DFT results

Compound  Symmetry  Functional  Result
InBiBa2Se5  Cmc21, no. 36  GGA-PBEsol  volume of the conventional unit cell 1067 Å³; number of atoms in the cell 36
Sr2AlRhO6  P63mc  r2SCAN meta-GGA  cell volume V 241.4 Å³; number of formula units Z 2; volume per atom 12.07 Å³
BiPbO2Br  Cmcm, no. 63  r2SCANh  volume of the conventional unit cell (Z = 4) 415.0 Å³
TlRbCs2Cl4  I4/mmm, no. 139  PET-OMat-S+D3(BJ) (machine-learned potential)  unit-cell volume 616.7 Å³; number of formula units Z 2
Fe7Co  Fm-3m, no. 225  HSE06 hybrid DFT  unit cell volume (Z = 4) 403.9 Å³; volume per atom 12.62 Å³
TiTa3Co8  P-4m2  PET-OMat-S (machine-learned potential)  volume of the conventional unit cell 150.2 Å³; number of formula units Z 1
AlCo2Ge  P4/mmm, no. 123  optB88-vdW  cell volume (4 atoms) 47.69 Å³; volume per atom 11.92 Å³
monoclinic AlGaO3  -  GGA-PBEsol  cell volume V (20 atoms) 198.9 Å³
TaSe2  C2/m  PBE+D3(BJ)  volume of the conventional unit cell 377.7 Å³; number of formula units Z 6; volume per atom 20.98 Å³
H2IClO5  Cm  r2SCAN+D4  cell volume V (18 atoms) 266.9 Å³
Sc5SbS4  Immm, no. 71  r2SCAN meta-GGA  volume of the conventional unit cell 385.0 Å³; number of formula units Z 2
Al4AgMg  C2/m, no. 12  HISS+SOC  volume of the unit cell 207.9 Å³; number of atoms in the cell 12; volume per atom 17.33 Å³